DFT results

r²SCAN with HSE06 band edges predicts that C_O in Ag3NSeO3 [R3c, #161] (in equilibrium with the phases into which the crystal would decompose) has a formation energy with Fermi level at valence band top (charge +2) of 2.53 eV, a formation energy with Fermi level at valence band top (charge +1) of 3.04 eV and a formation energy with Fermi level at valence band top (charge 0) of 4.05 eV.

r²SCAN shifted to the HSE06 gap predicts that NaLiTlF5 [C2/c] has a refractive index at long wavelengths of 1.47, an electronic permittivity of 2.17, a refractive index at 589 nm of 1.49, a birefringence at long wavelengths of 0.034, a birefringence at 589 nm of 0.036 and a Abbe number of 46.

r²SCAN+rVV10 gives C8H20ClCrNO3 [C2, #5] an electron mass (at 6° from [10−1]) of 35 m_e.

DFT-r2SCAN gives intermetallic Rh2CrGa [Fm-3m, #225] a colour CIELAB (L*) of 80, a colour CIELAB (a*) of 1, a colour CIELAB (b*) of 5 and a colour CIELAB (C*) of 5.